We ran r2SCAN+U on Li4Be3V3O12Cl in P-43n, no. 218 and found that its volume of the conventional unit cell (Z = 2) is 572.7 Å³ and its volume per atom is 12.45 Å³.
When NbRe2Rh5 in Pmmn, no. 59 is calculated with r2SCAN, the volume of the conventional unit cell is 228.0 Å³, the number of atoms in the cell is 16 and the volume per atom is 14.25 Å³.
When Rb2In2(Te4O10)(TeO3)2 in P-1, no. 2 is calculated with PBEsol, the volume of the conventional unit cell (Z = 1) is 450.6 Å³.
We ran r2SCAN on ZnAs4 in P21/c, no. 14 and found that its volume of the conventional unit cell is 219.9 Å³, its number of formula units Z is 2 and its volume per atom is 21.99 Å³.
When BiTi4N2S in P-6m2, no. 187 is calculated with r2SCAN, the volume of the conventional unit cell (8 atoms) is 109.9 Å³ and the volume per atom is 13.74 Å³.
We ran PBEsol on ordered Sn1.5Ge1.5C2 in R3m, no. 160 and found that its volume of the conventional unit cell (hexagonal axes, 30 atoms) is 486.3 Å³ and its volume per atom is 16.21 Å³.
When La4AgSe7 in C2/m is calculated with SevenNet-0 (machine-learned potential), the volume of the conventional unit cell is 683.3 Å³, the number of atoms in the cell is 24 and the volume per atom is 28.47 Å³.
We ran r2SCAN on α-sodium vanadium trioxide and found that its volume of the conventional unit cell (Z = 8) is 554.0 Å³ and its volume per atom is 13.85 Å³.
We ran GFN1-xTB (tight binding) on In8P4As3Sb in P3m1, no. 156 and found that its volume of the conventional unit cell is 447.1 Å³ and its number of formula units Z is 1.
We ran r2SCAN+U on Ba2PuO5 in C2/c and found that its volume of the conventional unit cell (Z = 4) is 575.0 Å³.
We ran optB88-vdW on LaRhP in I41md, no. 109 and found that its volume of the conventional unit cell (12 atoms) is 248.8 Å³.
We ran BLYP on CoNi3Sn4 in R3, no. 146 and found that its volume of the conventional unit cell (hexagonal axes, Z = 3) is 426.4 Å³ and its volume per atom is 17.77 Å³.
When NdAuPb in P-3m1, no. 164 is calculated with PBEsol, the volume of the conventional unit cell (6 atoms) is 160.7 Å³.
When Sn2TiSSe5 in P3m1 is calculated with rVV10, the volume of the conventional unit cell is 227.0 Å³ and the number of atoms in the cell is 9.
We ran vdW-DF2 on SrPdTe in I41md and found that its volume of the conventional unit cell is 361.5 Å³, its number of formula units Z is 4 and its volume per atom is 30.13 Å³.
When MnNb3O8 in Cm, no. 8 is calculated with r2SCAN+U, the volume of the conventional unit cell is 329.8 Å³ and the number of formula units Z is 2.